Computed values

| compound | symmetry | system | functional | lowest Γ-point phonon frequency excluding acoustic modes (imaginary reported as negative) [cm-1] | average electronic part of the relative permittivity | direction-averaged n(0) | ne − no |
|---|---|---|---|---|---|---|---|
| Hf2SrBaO6 | R3 | at p = 5 GPa | r2SCAN | 113.0 | 3.784 | 1.945 | -0.077 |